{"compound": "Cl10 La6 Os1", "space_group": "#2", "method": "r2SCAN+rVV10", "unit cell volume [Å³]": 498.8, "number of formula units Z": 1}
{"compound": "Ni1 O2 Zn1", "space_group": "#166", "method": "r2SCAN+U", "unit cell volume (hexagonal axes) [Å³]": 113.4, "number of atoms in the cell": 12}
{"compound": "Cd1 Se5 Zn4", "space_group": "#119", "method": "PBEsol", "unit cell volume [Å³]": 469.8, "number of formula units Z": 2}
{"compound": "Ga5 In1 N6", "space_group": "#146", "method": "PBE", "unit cell volume (hexagonal axes) [Å³]": 447.1, "number of atoms in the cell": 36}
{"compound": "Mo2 Ta2 W3", "space_group": "#166", "method": "PBEsol", "unit cell volume (hexagonal axes, 21 atoms) [Å³]": 336.5}
{"compound": "scheelite-type yttrium orthovanadate", "method": "LDA", "unit cell volume (24 atoms) [Å³]": 270.4}
{"compound": "Fe1 O6 Ru1 Sb2", "space_group": "#25", "method": "MACE-MPA-0 (machine-learned potential)", "unit cell volume (10 atoms) [Å³]": 139.0}
{"compound": "Cs1 Se12 Zr9", "space_group": "#189", "method": "r2SCAN", "unit cell volume [Å³]": 571.1, "number of atoms in the cell": 22}
{"compound": "Ge4 Se1 Sn1 Te4", "space_group": "#8", "method": "PET-OMAD-S (machine-learned potential)", "unit cell volume [Å³]": 524.7, "number of formula units Z": 2}
{"compound": "Cu1 Nb1 Pt1", "space_group": "#187", "method": "BLYP", "unit cell volume [Å³]": 47.18, "number of atoms in the cell": 3}
{"compound": "zinc-blende BP", "space_group": "F-43m", "method": "PBEsol", "unit cell volume [Å³]": 92.35, "number of atoms in the cell": 8}
{"compound": "natalyite (NaVSi₂O₆)", "method": "vdW-DF3-opt2", "unit cell volume (Z = 4) [Å³]": 427.6}
{"compound": "Zr₂InC MAX phase", "method": "r2SCAN", "unit cell volume [Å³]": 147.3, "number of formula units Z": 2}
{"compound": "Ba2 Bi1 S5 Sn1", "space_group": "#36", "method": "r2SCAN+rVV10", "unit cell volume (Z = 4) [Å³]": 994.0}
{"compound": "Co1 Ir4", "space_group": "#166", "method": "r2SCAN", "unit cell volume (hexagonal axes) [Å³]": 206.0, "number of formula units Z": 3, "volume per atom [Å³]": 13.73}
{"compound": "O7 Os2 Sr2", "space_group": "#44", "method": "r2SCAN", "unit cell volume [Å³]": 577.7, "number of atoms in the cell": 44}
{"compound": "LaAlSe2", "space_group": "Pm", "method": "r2SCAN", "unit cell volume (4 atoms) [Å³]": 99.92}
{"compound": "Pt4IrAl3", "space_group": "P3m1", "method": "PBEsol", "unit cell volume (Z = 1) [Å³]": 116.4}
{"compound": "Tb2Co3Ge5", "space_group": "C2/c", "method": "PBE", "unit cell volume (Z = 4) [Å³]": 656.8}
{"compound": "Pd2InAl", "space_group": "P4/mmm", "method": "PBEsol", "unit cell volume [Å³]": 62.45, "number of atoms in the cell": 4}
{"compound": "Cd4 Pd3", "space_group": "#12", "method": "PET-OMat-S (machine-learned potential)", "unit cell volume [Å³]": 296.4, "number of formula units Z": 2}
{"compound": "Si2 Te1", "space_group": "#63", "method": "r2SCAN+rVV10", "unit cell volume (Z = 4) [Å³]": 310.3}
{"compound": "orthorhombic tridymite (silicon dioxide)", "space_group": "#20", "method": "PBE", "unit cell volume [Å³]": 378.4, "number of formula units Z": 8}
{"compound": "As1 Se2 Tl1", "space_group": "#14", "method": "vdW-DF2", "unit cell volume (Z = 16) [Å³]": 2133}
{"compound": "Fe1 Ni2", "space_group": "#141", "method": "r2SCAN", "unit cell volume (Z = 8) [Å³]": 262.3, "volume per atom [Å³]": 10.93}
{"compound": "Nb1 Pt1", "space_group": "#123", "method": "HSE06", "unit cell volume (Z = 1) [Å³]": 31.88, "volume per atom [Å³]": 15.94}
{"compound": "Al4 B1 N6 Y1", "space_group": "#156", "method": "PBEsol", "unit cell volume (12 atoms) [Å³]": 129.4, "volume per atom [Å³]": 10.78}
{"compound": "GeS", "space_group": "R3m", "method": "PBEsol", "unit cell volume (hexagonal axes, 6 atoms) [Å³]": 116.0}
{"compound": "cadmium metal", "space_group": "#191", "method": "LDA", "unit cell volume [Å³]": 60.91, "number of atoms in the cell": 3}
{"compound": "Hf2 O8 Si1 Sn1", "space_group": "#35", "method": "r2SCAN", "unit cell volume [Å³]": 266.1, "number of formula units Z": 2}
{"compound": "Cs1 F3 Mn1 O3 P1", "space_group": "#4", "method": "r2SCAN+U", "unit cell volume (Z = 4) [Å³]": 570.2}
{"compound": "tetragonal CsO2", "space_group": "I4/mmm", "method": "revPBE", "unit cell volume [Å³]": 158.6, "number of formula units Z": 2}